{"formula": "rhombohedral NaGaTe2", "sg": "R-3m, rhombohedral", "xc": "PET-OMat-S (machine-learned potential)", "unit-cell volume (hexagonal axes, 12 atoms) [Å³]": 341.9, "volume per atom [Å³]": 28.49}
{"formula": "tetragonal RhNi4", "sg": "I4/mmm, tetragonal", "xc": "r2SCAN+rVV10", "unit cell volume (Z = 2) [Å³]": 112.1}